First-principles data

RbLaGe(CN2)4 in I-4 by r2SCAN => unit-cell volume 507.9 Å³, number of formula units Z 2
Hf2NbCN2 in Imm2 by PBEsol => unit cell volume (Z = 2) 135.8 Å³
KSnH in P2_1/m by PBEsol+SOC => unit-cell volume 159.4 Å³, number of atoms in the cell 6
GaAl3P2Bi2 in R3m by SevenNet-0 (machine-learned potential) => cell volume (hexagonal axes, 24 atoms) 634.2 Å³
Ga2B5N6P in R3m by r2SCAN => volume of the unit cell (hexagonal axes, Z = 3) 347.5 Å³
Ba3VN3 in P63/m by r2SCAN => volume of the unit cell (14 atoms) 344.3 Å³
LuScN2 in R-3m by r2SCAN => unit cell volume (hexagonal axes, Z = 3) 148.0 Å³
Ca3ZrO5 in Pnma by r2SCAN => volume of the conventional unit cell 524.9 Å³, number of atoms in the cell 36, volume per atom 14.58 Å³
NaMn2AuP2 in I4mm by r²SCAN+rVV10 => cell volume (12 atoms) 240.0 Å³
ordered Sr0.5Ca1.5Ga in Pmc2_1 by r2SCAN => volume of the conventional unit cell 371.0 Å³, number of atoms in the cell 12
chalcopyrite lithium aluminum telluride by PBEsol => conventional cell volume (Z = 4) 472.6 Å³, volume per atom 29.54 Å³
Mg3HfTiMnN6 in C2 by LAK => unit cell volume 244.1 Å³, number of formula units Z 2, volume per atom 10.17 Å³
Li5AsO in Pna21 by r²SCAN+rVV10 => volume of the conventional unit cell 355.6 Å³, number of atoms in the cell 28
titanium carbide in P6_3/mmc by PET-OMat-S (machine-learned potential) => unit-cell volume (4 atoms) 48.68 Å³
Fe3Se7 in C2/c by r²SCAN+rVV10 => volume of the unit cell 1374 Å³, number of formula units Z 8, volume per atom 17.18 Å³
RbVF6 in R-3 by r²SCAN+rVV10 => unit-cell volume (hexagonal axes, 24 atoms) 345.1 Å³, volume per atom 14.38 Å³
Ca2AgMg in P2_1/m by HSE06 => volume of the conventional unit cell (8 atoms) 239.8 Å³
HfZrCoSi2 in C2/m by r2SCAN => unit cell volume (Z = 4) 314.4 Å³
SrLaCu2P2 in P-3m1 by r2SCAN => cell volume V (6 atoms) 122.1 Å³
potassium permanganate in Pnma by PBEsol => conventional cell volume 380.0 Å³, number of atoms in the cell 24, volume per atom 15.83 Å³
HoCuAs2 in P4/nmm by MACE-MPA-0 (machine-learned potential) => unit-cell volume (Z = 2) 150.1 Å³, volume per atom 18.76 Å³
KGe2N3 in Cmc2_1 by r²SCAN+rVV10 => cell volume (24 atoms) 311.0 Å³, volume per atom 12.96 Å³
MgHfZn2 in P4/mmm by PBEsol => volume of the unit cell (4 atoms) 68.08 Å³
AlGa3As4 in Cm by LDA => volume of the unit cell (16 atoms) 358.8 Å³
inverse perovskite Ba3PbO in Pm-3m by r2SCAN => volume of the unit cell 168.5 Å³, number of formula units Z 1
GeSn2Te3 in C2/m by r2SCAN => volume of the unit cell (12 atoms) 364.0 Å³
SrSn4 in Cmcm by r2SCAN => unit cell volume (Z = 4) 580.0 Å³
CsNiFeF6 in Imma by r²SCAN+U => unit cell volume (Z = 4) 558.4 Å³
silver tetraiodomercurate in P-42m by r²SCAN+D4 => unit cell volume (Z = 1) 261.6 Å³
Fe7Ge in I4/mmm by r2SCAN => volume of the conventional unit cell (16 atoms) 190.0 Å³
ZrVF6 in Fm-3m by PBE+U => unit-cell volume (Z = 4) 565.0 Å³
Re2IrNi3Ga2 in P-4m2 by PBEsol => conventional cell volume 101.8 Å³, number of formula units Z 1